Computed values

Crystal; Space group; Case; Functional; Remark; Result
a-La2Si2O7; -; N interstitial, mean over sites; HSE06 hybrid DFT; "this method failed its lab check; a learned potential made the glass"; "(3−/2−) CTL above the VBM 2.74 eV; (3−/2−) CTL below the CBM 3.09 eV; (−/+) CTL above the VBM 2.86 eV; (−/+) CTL below the CBM 2.97 eV; (2−/0) CTL above the VBM 3.43 eV; (2−/0) CTL below the CBM 2.40 eV"
o-hafnium oxide; Pca2_1; complex of substitutional Sc on the Hf site and substitutional Ta on the Hf site; HSE06 hybrid DFT; "some electrons of Sc_Hf–Ta_Hf(-4) may be the host's own; some electrons of Sc_Hf–Ta_Hf(-5) may be the host's own; Sc_Hf–Ta_Hf(-5) may not be converged"; "(5−/4−) CTL above the VBM 5.71 eV; (5−/4−) CTL below the CBM 0.37 eV"
monoclinic LaSb3Te6; P2_1/m; antisite Te on the Sb sublattice, site 2e at 0.95 0.25 0.69; r2SCAN+rVV10 with HSE06 band edges; -; "(0/+) CTL above the VBM 0.46 eV; (0/+) CTL below the CBM 0.37 eV; (−/0) CTL above the VBM 0.48 eV; (−/0) CTL below the CBM 0.36 eV"
orthorhombic Mg4Se3S; Pmn2_1; substitutional F on the S site; r2SCAN+rVV10 with HSE06 band edges; -; "(0/+) CTL above the VBM 2.93 eV; (0/+) CTL below the CBM 0.93 eV; (−/0) CTL above the VBM 3.33 eV; (−/0) CTL below the CBM 0.53 eV"
monoclinic Ga3AlN4; Cm; substitutional Si on the Ga site, site 2a at 0 0 0; r2SCAN with HSE06 band edges; further charges may be stable; "(0/+) CTL above the VBM 3.69 eV; (0/+) CTL below the CBM 0.04 eV"
rhombohedral SrCaTeSe; R3m; Se vacancy; HSE06 hybrid DFT; further charges may be stable; "(+/2+) CTL above the VBM 0.96 eV; (+/2+) CTL below the CBM 1.45 eV; (0/+) CTL above the VBM 1.86 eV; (0/+) CTL below the CBM 0.55 eV"
andalusite (Al2SiO5); -; substitutional N on the O site, site 4g at 0.42 0.64 0; r2SCAN with HSE06 band edges; further charges may be stable; "(0/2+) CTL above the VBM 0.99 eV; (0/2+) CTL below the CBM 5.84 eV; (−/0) CTL above the VBM 2.81 eV; (−/0) CTL below the CBM 4.02 eV"
monoclinic P2N6H10S; P2_1/c; S vacancy; HSE06 hybrid DFT; -; "(+/2+) CTL above the VBM 1.04 eV; (+/2+) CTL below the CBM 4.61 eV; (0/+) CTL above the VBM 1.25 eV; (0/+) CTL below the CBM 4.40 eV; (−/0) CTL above the VBM 5.50 eV; (−/0) CTL below the CBM 0.15 eV"
tetragonal thorium nitride iodide; P4/nmm; H interstitial; HSE06 hybrid DFT; -; "(−/+) CTL above the VBM 2.49 eV; (−/+) CTL below the CBM 1.23 eV"
rhombohedral yttrium oxyfluoride; R-3m; substitutional S on the F site; r2SCAN with HSE06 band edges; further charges may be stable; "(−/+) CTL above the VBM 2.40 eV; (−/+) CTL below the CBM 4.25 eV"
monoclinic BaSi7N10; Pc; N vacancy, site 2a at 0.22 0.16 0.34; HSE06 hybrid DFT; further charges may be stable; "(+/3+) CTL above the VBM 0.54 eV; (+/3+) CTL below the CBM 4.73 eV; (0/+) CTL above the VBM 3.16 eV; (0/+) CTL below the CBM 2.11 eV; (−/0) CTL above the VBM 3.71 eV; (−/0) CTL below the CBM 1.57 eV"
monoclinic Pb3GeO5; P2_1; H interstitial; HSE06 hybrid DFT; -; "(−/+) CTL above the VBM 2.75 eV; (−/+) CTL below the CBM 0.55 eV"